DFT results

SrO2 in Cmcm, no. 63, -2% uniaxial strain along [100] / HSE06+BSE / binding energy of the lowest direct exciton: 2.549 eV
Y5Cu2Zn in I4/mcm, no. 140 / r2SCAN meta-GGA / volume: 25 Å³/atom
C26H22N4O10Zn2 in P-1, no. 2 / r2SCAN+rVV10 / elastic constant (C11): 20.9 GPa / elastic constant (C12): 17.4 GPa / elastic constant (C13): 18.0 GPa / elastic constant (C22): 38.3 GPa / elastic constant (C23): 16.9 GPa / elastic constant (C33): 76.7 GPa
BaZnTe2O7 in Ama2, no. 40 / DD-r2SCANH / calculated smallest direct gap: 4.565 eV
Pu3SeBr7 in P3m1 / r2SCAN+rVV10 / electron density of states mass: 12 m_e / effective density of conduction states at 300 K: 1.1e+21 per cm³ / distance to the next conduction band of its spin: 0.00 eV / distance to the conduction bottom of the other spin: 1.67 eV / hole density of states mass: 21 m_e / effective density of valence states at 300 K: 2.4e+21 per cm³
Fe5Ge2 in P63cm, no. 185 / r2SCAN meta-GGA / mean Bader basin volume (Fe): 11.5 Å³ / mean Bader basin volume (Ge): 15.7 Å³
Sn12PoS23 in R3, no. 146, gap: HSE06, wavelength: 589, thickness: 500 / r2SCAN with independent particles and HSE06's gap, at long wavelengths / long-wave refractive index by independent particles: 2.79 / long-wave birefringence by independent particles: 0.050
RbNiMoO4F in C2/c, no. 15 / r2SCAN meta-GGA / density: 4.42 g/cm³ / cohesive energy: 5.02 eV/atom
MgGaON in Pca21, no. 29 / HSE06 hybrid DFT / calculated band gap: 3.4 eV
CaIr2O6 in P-31m, no. 162 / r2SCAN meta-GGA / percent change of axes for 1 percent of volume (a): 0.11 / percent change of axes for 1 percent of volume (c): 0.79
UFe2Ni in P4/mmm / r2SCAN meta-GGA / states at the Fermi level per eV per atom of its element (U 6d): 0.22 / states at the Fermi level per eV per atom of its element (U 5f): 1.12 / states at the Fermi level per eV per atom of its element (Fe 3d): 0.67 / states at the Fermi level per eV per atom of its element (Ni 3d): 0.38
Ca3Al8 in Immm / r2SCAN meta-GGA / nearest neighbours (Al–Al): 2.58 Å / nearest neighbours (Ca–Al): 3.26 Å